First-principles data

compound; symmetry; system; theory; remark; result
CaZn2Bi2; P-3m1; -; r2SCAN+rVV10; -; "elastic stiffness constant C11 82.2 GPa; elastic stiffness constant C12 32.6 GPa; elastic stiffness constant C13 25.7 GPa; elastic stiffness constant C33 73.6 GPa; elastic stiffness constant C44 0.4 GPa; elastic stiffness constant C14 -2.0 GPa"
calcium polonide; P63/mmc; temperature: 900, bands: hse06, carriers: electrons, doping: 19; phonons at Γ and the response to a field (r2SCAN+rVV10); -; "εs (AMSET input) 12.1; effective polar phonon energy 24 meV"
Rb2LiAgThO4; Cm; -; DFT (PBEsol); doubtful; harmonic average of the effective mass of holes over crystal directions 2.868 m₀
sodium ferric sulfate; C2/m; -; r2SCAN+U; -; "Pugh ratio (K/G) 1.37; longitudinal acoustic velocity 5.31 km/s; transverse wave speed cT 3.23 km/s; vm 3.57 km/s; Debye temp. 460 K; amorphous limit of the lattice thermal conductivity 1.2 W/(m·K)"